DFT results

[r2SCAN+rVV10] CuPtTe4 (P2/m): mean Cu Bader volume = 13.8 Å³, mean Pt Bader volume = 20.6 Å³, mean Te Bader volume = 27.8 Å³